Calculations on tetragonal Ti5In2Bi (I4/mmm) with r2SCAN yield an average atomic basin volume of titanium from Bader analysis of 14.7 Å^3, an average atomic basin volume of indium from Bader analysis of 24.4 Å^3 and an average atomic basin volume of bismuth from Bader analysis of 29.6 Å^3.
Calculations on rhombohedral ZnScGaO4 (R3m) with r2SCAN yield an average atomic basin volume of zinc from Bader analysis of 10.3 Å^3, an average atomic basin volume of scandium from Bader analysis of 8.5 Å^3, an average atomic basin volume of gallium from Bader analysis of 7.8 Å^3 and an average atomic basin volume of oxygen from Bader analysis of 13.1 Å^3.
Calculations on orthorhombic CeRhAl (Pnma) with r2SCAN yield an average atomic basin volume of cerium from Bader analysis of 20.4 Å^3, an average atomic basin volume of rhodium from Bader analysis of 27.8 Å^3 and an average atomic basin volume of aluminum from Bader analysis of 11.2 Å^3.
Calculations on tetragonal Ta2S8At (I422) with r2SCAN+rVV10 yield an average atomic basin volume of tantalum from Bader analysis of 11.8 Å^3, an average atomic basin volume of sulfur from Bader analysis of 23.9 Å^3 and an average atomic basin volume of astatine from Bader analysis of 44.0 Å^3.
Calculations on Zr5MnFe4 (P4/mmm) with r2SCAN yield an average atomic basin volume of zirconium from Bader analysis of 15.0 Å^3, an average atomic basin volume of manganese from Bader analysis of 19.9 Å^3 and an average atomic basin volume of iron from Bader analysis of 18.2 Å^3.
With r2SCAN+rVV10, we obtain for monoclinic Li2SrCdCl6 (C2/c) an average atomic basin volume of lithium from Bader analysis of 3.7 Å^3, an average atomic basin volume of strontium from Bader analysis of 18.7 Å^3, an average atomic basin volume of cadmium from Bader analysis of 16.4 Å^3 and an average atomic basin volume of chlorine from Bader analysis of 34.2 Å^3.
With r2SCAN+rVV10, we obtain for orthorhombic MnHfSe3 (Ama2) an average atomic basin volume of manganese from Bader analysis of 12.4 Å^3, an average atomic basin volume of hafnium from Bader analysis of 13.5 Å^3 and an average atomic basin volume of selenium from Bader analysis of 31.2 Å^3.
With r2SCAN+rVV10, we obtain for C10H14O5 (Cc) an average atomic basin volume of carbon from Bader analysis of 7.2 Å^3, an average atomic basin volume of hydrogen from Bader analysis of 6.0 Å^3 and an average atomic basin volume of oxygen from Bader analysis of 15.9 Å^3.